Computed values

## MgHgTe$_{2}$ [R3m, rhombohedral], hole transport
r2SCAN + spin-orbit coupling results
remark: The undoped crystal's own electrons and holes change the coefficient by 10 μV/K or more up to 10¹⁸ per cm³ at 600 K and up to 10¹⁹ at 900 K, and the second set's often at heavier doping and lower temperature too. Those values, of which some even have their sign reversed, hang on the gap, and on giving electrons and holes the same relaxation time. r2SCAN usually makes a gap too narrow. HSE06 gives these bands a gap of 0.74 eV
Seebeck coefficient at 900 K (doping 1e+18 per cm³): -83 μV/K
Seebeck coefficient at 900 K (doping 1e+19 per cm³): 350 μV/K
Seebeck coefficient at 900 K (doping 1e+20 per cm³): 226 μV/K
Seebeck coefficient at 900 K (doping 1e+21 per cm³): 85 μV/K

## LiBaNpN$_{3}$ [Cmcm, orthorhombic]
DFT-r2SCAN results
sizes of spin moments (with spin-orbit coupling, Np): 1.09 μB

## oxide argyrodite Li$_{6}$O(PO$_{4}$)Br
DFT-r2SCAN results
volume: 10.9 Å³ per atom

## Ba$_{12}$IrAu$_{6}$ [R$\bar{3}$, rhombohedral]
DFT-r2SCAN results
nearest neighbours (Ba–Ir): 3.02 Å
nearest neighbours (Ba–Au): 3.20 Å

## WAlO$_{4}$ [Cmmm, orthorhombic], -4.5% uniaxial strain along [001]
HISS results
lowest optical phonon at the zone centre (negative if imaginary): 162.2 cm⁻¹

## La6LuSe8 [Fm-3m]
DFT-PBEsol results
density: 6.365 g/cm³
mean distance to the nearest neighbour: 2.920 Å
lattice constant a: 11.96 Å
mean distance from the Lu site to its 6 nearest neighbours: 2.840 Å

## KLi$_{2}$BO$_{3}$ [Pnma, orthorhombic]
DFT-r2SCAN results
electron Frohlich coupling: 4.67
electron polaron binding: 203 meV
electron polaron mass: 1.9 m_e
hole Frohlich coupling: 21.2
mean longitudinal polar phonon: 41 meV

## Sc$_{5}$Rh$_{6}$Al [Immm, orthorhombic]
DFT-r2SCAN results
mean Bader charge (Sc): 1.57 e
mean Bader charge (Rh): -1.56 e
mean Bader charge (Al): 1.53 e

## tetragonal TlSe [I4/mcm], electrons
r2SCAN + spin-orbit coupling results
remark: The undoped crystal's own electrons and holes change the coefficient by 10 μV/K or more up to 10¹⁸ per cm³ at 300 K, up to 10¹⁹ at 600 K and up to 10²⁰ at 900 K, and the second set's often at heavier doping and lower temperature too. Those values hang on the gap, and on giving electrons and holes the same relaxation time. r2SCAN usually makes a gap too narrow. HSE06 gives these bands a gap of 0.44 eV
Seebeck coefficient at 600 K (doping 1e+18 per cm³): -127 μV/K
Seebeck coefficient at 600 K (doping 1e+19 per cm³): -206 μV/K
Seebeck coefficient at 600 K (doping 1e+20 per cm³): -153 μV/K
Seebeck coefficient at 600 K (doping 1e+21 per cm³): -68 μV/K

## Ti$_{5}$WMn$_{4}$ [P4/mmm, tetragonal], at 4 GPa
DFT-r2SCAN results
lattice constant a: 2.954 Å
lattice constant c: 15.28 Å
density: 8.011 g/cm³
mean distance to the nearest neighbour: 2.551 Å

## TiCo2Ga [Fm-3m]
GAM results
density of states within about 0.2 eV of the Fermi level: 0.424 states/eV per atom
mean Fermi velocity: 3.352 10⁵ m/s
spin polarisation near the Fermi level: 76.25 %
shear modulus (Hill average): 107.5 GPa
Young's modulus (Hill average): 265.7 GPa
elastic constant C11: 264.7 GPa

## LuAu4In [Cmmm]
DFT-r2SCAN results
density: 15.50 g/cm³
mean distance to the nearest neighbour: 2.939 Å
lattice constant a: 5.078 Å
lattice constant b: 8.991 Å
lattice constant c: 5.056 Å
mean distance from the Lu site to its 10 nearest neighbours: 2.955 Å